Formula & Space group & Functional & Density of states within about 0.2 eV of the Fermi energy [states/eV per atom] \\
\hline
trigonal PtSeTe & #156 & DFT (PBE) & 0.336 \\